Computed values

Task: estimate the r2SCAN result for Ce6 Mg23 Sb1 [Fm-3m, no. 225].
Answer: energy of formation -0.17 eV per atom

Task: estimate the r²SCAN with HSE06's shift result for amorphous Ge36Se32Te32 (remark: a learned potential made the glass; this method failed a lab check: Tauc gap, between like materials).
Answer: calculated Tauc gap 0.845 eV